BaAg3Cd2 [#191]
functional: r²SCAN
hyperbolic window width: 0.00 eV
avg. Im ε_inter for λ from 800 to 2500 nm: 35